DFT results

At the DFT (PBEsol) level, monoclinic AgBa2Br5 (C2/c, No. 15) (lattice parameters set to AgPb2Br5 values) shows a lowest optical-branch frequency at the BZ center (negative for an imaginary mode) of 18.99 cm⁻¹, a direction-averaged optical dielectric constant of 4.457 and an isotropically averaged refractive index n(λ → ∞) of 2.111.

According to DFT (PBEsol), trigonal Ga6NP4As (P3m1, No. 156) has a lowest optical-branch frequency at the BZ center (negative for an imaginary mode) of 48.18 cm⁻¹.

At the HSEsol level, MgIr3 (Imm2) shows a lowest optical-branch frequency at the BZ center (negative for an imaginary mode) of 127.2 cm⁻¹.

At the DFT (PBEsol) level, tetragonal ordered Mg0.5Hg0.5F2 (P4/mmm, No. 123) shows a lowest optical-branch frequency at the BZ center (negative for an imaginary mode) of -50.08 cm⁻¹, a direction-averaged optical dielectric constant of 2.930, a strong-absorption onset (α = 10 μm⁻¹) of 3.820 eV, a reflectance at 589 nm of 7.822 %, a 589 nm refractive index of 1.776 and an extinction coefficient at 589 nm of 0.000.

At the r²SCAN+D3(BJ) level, rhombohedral MgY2Te4 (R-3m, No. 166) shows a lowest optical-branch frequency at the BZ center (negative for an imaginary mode) of 33.09 cm⁻¹.

At the DFT (PBEsol) level, monoclinic ZnTeO4 (P2/c, No. 13) (4 GPa) shows a lowest optical-branch frequency at the BZ center (negative for an imaginary mode) of 121.8 cm⁻¹.

According to EAM (force field), orthorhombic WMo2Al (Ama2, No. 40) has a lowest optical-branch frequency at the BZ center (negative for an imaginary mode) of 131.2 cm⁻¹.

According to r²SCAN+rVV10, rhombohedral GeAs2Te4 (R-3m, No. 166) (-1.2% [1-100] uniaxial strain) has a lowest optical-branch frequency at the BZ center (negative for an imaginary mode) of -65.87 cm⁻¹.

According to DFT (PBEsol), hexagonal LaPdIn (P-6m2, No. 187) has a lowest optical-branch frequency at the BZ center (negative for an imaginary mode) of 78.21 cm⁻¹.

According to DFT (PBEsol), tetragonal Sr2IrGaN (P4/mmm, No. 123) has a lowest optical-branch frequency at the BZ center (negative for an imaginary mode) of 23.96 cm⁻¹.

At the r2SCAN meta-GGA level, AlTaO4 (P2/c) (on the lattice of AlVO4) shows a lowest optical-branch frequency at the BZ center (negative for an imaginary mode) of 127.8 cm⁻¹, a direction-averaged optical dielectric constant of 4.239 and an isotropically averaged refractive index n(λ → ∞) of 2.059.

According to DFT (PBEsol), LaY2NC2 (P-3m1) (+2% biaxial strain in the (0001) plane) has a lowest optical-branch frequency at the BZ center (negative for an imaginary mode) of 104.9 cm⁻¹.